Calculated properties

| compound | symmetry | method | remark | result |
|---|---|---|---|---|
| Mg3RuPd2Pb3 | P-62m | r²SCAN | - | cell volume V 178.5 Å³; number of atoms in the cell 9 |
| Zr₃Pb | Cmcm, No. 63 | SevenNet-0 (machine-learned potential) | doubtful | volume of the conventional unit cell (16 atoms) 370.1 Å³ |
| Na₂Y₂BiTe₂ | P3̄m1, No. 164 | r2SCAN+rVV10 | - | unit cell volume 211.5 Å³; number of atoms in the cell 7 |
| RhC₆N₆H₃ | P3̄1m, No. 162 | HSE06 | - | unit-cell volume 221.0 Å³; number of atoms in the cell 16 |
| AcSeBr | P4/nmm, No. 129 | r²SCAN | - | unit cell volume 206.9 Å³; number of atoms in the cell 6 |
| TaTe₃ | P2₁/m, No. 11 | r2SCAN+rVV10 | - | cell volume 661.7 Å³; number of formula units Z 6 |
| InGaWO₆ | P3̄1c, No. 163 | PBEsol | - | volume of the conventional unit cell 205.6 Å³; number of formula units Z 2 |
| scheelite-type lutetium orthovanadate | - | r2SCAN+U | - | conventional cell volume 271.4 Å³; number of formula units Z 4; volume per atom 11.31 Å³ |
| CaRhCu | Imma | r²SCAN | - | volume of the conventional unit cell (12 atoms) 203.4 Å³ |
| V2O5 | P4 | r²SCAN | - | unit cell volume (Z = 2) 179.1 Å³ |
| ThPd₂H₂ | P6/mmm, No. 191 | r²SCAN | - | unit cell volume 67.86 Å³; number of formula units Z 1; volume per atom 13.57 Å³ |
| Ag3SiTe4 | Pmn21 | PBEsol | - | cell volume 469.1 Å³; number of formula units Z 2; volume per atom 29.32 Å³ |
| C₁₈H₁₀F₂N₂ | P2₁/c, No. 14 | rVV10 | - | conventional cell volume 610.5 Å³; number of atoms in the cell 64 |
| Fe₃NiP₄ | Cm, No. 8 | PBE | - | conventional cell volume 180.8 Å³; number of formula units Z 2 |
| GaAl₂As₃ | Cmc2₁, No. 36 | PBEsol | - | cell volume 551.5 Å³; number of atoms in the cell 24 |
| magnesium fluoride | Fd3̄m, No. 227 | r²SCAN | - | unit cell volume (Z = 8) 635.6 Å³ |